Q: What does Meep, on r2SCAN with the gap of HSE06 give for FeZnLa2O6 (space group R-3)?
A: The wire grid polarizer contrast ratio at 248 nm is 34.5 dB and the WGP transmission T (λ = 248 nm) is 43 %.